When amorphous Pd40Cu30P20Ni10 alloy is calculated with r²SCAN (remark: a learned potential made the glass), the ρ is 9.11 g/cm^3. We ran r²SCAN on Pt6AuIn [P4/mmm] and found that its reflectance at 450 nm is 59 %, its reflectance at 550 nm is 66 %, its reflectance at 633 nm is 65 % and its reflectance at 650 nm is 65 %.